Computed values

Task: estimate the PBEsol result for platinum germanide (Pt2Ge) in P6_3/mmc.
Answer: volume of the conventional unit cell (Z = 2) 91.46 Å³